DFT (r2SCAN) predicts that Eu3(BO3)2 (space group C2/c, No. 15) has an average volume of europium atoms by Bader partitioning of 18.4 Å^3, an average volume of boron atoms by Bader partitioning of 1.6 Å^3 and an average volume of oxygen atoms by Bader partitioning of 14.9 Å^3.
DFT (r2SCAN) predicts that AuAsF6 (space group C2/c, No. 15) (remark: elastically unstable) has a density of 5.47 g/cm3.